DFT results

Crystal; Symmetry; Method; Remark; Formation energy [eV per atom]
Ti5N6; #36; DFT-r2SCAN; -; -1.7
Zr2W3Al; #194; DFT-r2SCAN; -; -0.2
CuBiO2; #71; SevenNet-0 (machine-learned potential); -; -0.9
Gd2TeS2; #164; r2SCAN+rVV10; -; -2.1
HfTaW4; #216; DFT-r2SCAN; -; -0.1
PdMoO4; P2/c; DFT-r2SCAN; -; -1.5
Zn2TiSnO6; R3; WC; doubtful: it includes the strain energy of another functional's geometry; -2.0
Ti2PdAu2; #12; DFT-r2SCAN; -; -0.5
ScMn2Ge4; #139; DFT-r2SCAN; -; -0.1
Zr3MoCu2; P4/mmm; DFT-PBEsol; -; -0.1
Zr4CN3; Pm-3m; DFT-PBEsol; -; -1.7
Au2AgNiIn2; #115; DFT-HSE06; -; 0.0